Computed values

formula & space group & system & functional & remark & result \\
\hline
Tl2HgO2 & C2/m & - & r2SCANh & - & calculated bandgap 1.9 eV \\
La₇FeBr₁₂ & R-3 & - & r2SCAN+rVV10 shifted to the HSE06 gap & - & calculated onset energy in excess of the band gap Eg 0.04 eV; direct absorption edge (α = 10 μm⁻¹) 0.77 eV; α at 589 nm (direct transitions only) 11 per μm; theoretical maximum power conversion efficiency of a 0.5 μm thick solar cell from direct absorption 19.3 % \\
strontium chloride (111)/hexagonal molybdenum ditelluride (0001) stack & - & - & r2SCAN+rVV10 with HSE06 band edges & - & VBM of SrCl₂ relative to MoTe₂ -3.07 eV; CBM of SrCl₂ relative to MoTe₂ 2.37 eV \\
La₆BiSb₂As₃ & C2/m & - & r2SCAN+rVV10 & - & magnitude of CQ(Sb) 1.42 MHz; highest-frequency Sb NQR line 0.392 MHz \\
CsMgTiBr₆ & C2 & - & r2SCAN+U+rVV10 & - & atomic volume 36 Å3/atom \\
Sr2BiScO6 & P21/c & electrons & r2SCAN + SOC & - & Seebeck coefficient at 900 K and a carrier concentration of 1e+18 cm⁻³ -682 μV/K; Seebeck coefficient at 900 K and a carrier concentration of 1e+19 cm⁻³ -484 μV/K; Seebeck coefficient at 900 K and a carrier concentration of 1e+20 cm⁻³ -291 μV/K; Seebeck coefficient at 900 K and a carrier concentration of 1e+21 cm⁻³ -124 μV/K \\
MnFeRuSi & F-43m & - & DFT (r2SCAN) & - & Fermi-level density of states 0.56 per eV per atom \\
C₅H₁₁N₁₃O₇ & P-1 & - & r2SCAN+rVV10 & - & 2p-projected electron count per N site in the occupied bands 3.2; VBM-referenced center of mass of the occupied N 2p partial DOS -6.15 eV \\
In(TeO₃)Cl & P2₁/c & - & r2SCAN+rVV10 & without LO-TO splitting & highest optical phonon frequency at Γ 751 cm⁻¹ \\
SrInIrO₆ & P-31c & - & DFT (r2SCAN) & - & d ln M/d ln V 0.02; bulk modulus −V(∂P/∂V) 75.1 GPa \\
YZr₃N₄ & Pm-3m & - & DFT-PBEsol & - & Poisson's ratio (Hill) 0.227; longitudinal sound velocity vl (polycrystalline) 8.086 km/s; S-wave velocity of the polycrystalline material 4.808 km/s; ΘD (elastic) 686.3 K \\
Y₄CrOS₆ & Pmn2₁ & - & DFT (r2SCAN) & - & electron effective mass 4.50 m0 \\
FeBON & Pmc2₁ & - & DFT (r2SCAN) & - & atomic volume 8 Å3/atom \\
K₂AgAuTe₂ & P-6m2 & - & DFT (r2SCAN) & - & cell parameter a 4.748 Å; c 9.709 Å; density ρ 5.591 g/cc; average nearest-neighbor distance 3.048 Å \\
RbSmSe₂(0001)/strontium fluoride (111) stack & - & - & r2SCAN+rVV10 with HSE06 band edges & 4f levels left out & VBM of RbSmSe₂ relative to SrF₂ 7.52 eV; CBM of RbSmSe₂ relative to SrF₂ 0.96 eV \\
MnV₃O₈ & C2 & - & hybrid DFT (HSE06) & - & calculated bandgap 2.2 eV \\